Simulation summary

| Crystal | Space group | Theory | Result |
|---|---|---|---|
| CH7Ga3O | P-1 | rVV10 | unit-cell volume 347.4 Å³; number of formula units Z 2 |
| Zr2RhB5 | R-3m | DFT-r2SCAN | volume of the conventional unit cell (hexagonal axes) 493.0 Å³; number of formula units Z 6 |
| ZrGeO4 | I41/a | rev-vdW-DF2 | volume of the unit cell 256.1 Å³; number of atoms in the cell 24 |
| cadmium arsenide (CdAs2) | I4122 | DFT-HSE06 | unit cell volume (Z = 4) 305.9 Å³ |
| Li2Pb3Br8 | C2/m | r2SCAN+rVV10 | volume of the conventional unit cell 840.8 Å³; number of formula units Z 2 |
| lanthanum titanium oxide (La4Ti3O12) | R-3 | DFT-r2SCAN | unit-cell volume (hexagonal axes, Z = 3) 702.7 Å³; volume per atom 12.33 Å³ |
| yttrium gallium nitride (Y5Ga3N8) | C222 | PET-OMat-S (machine-learned potential) | volume of the unit cell 421.7 Å³; number of atoms in the cell 32 |
| intermetallic ScMgRh4In2 | P4/mmm | DFT-r2SCAN | cell volume (Z = 1) 127.6 Å³ |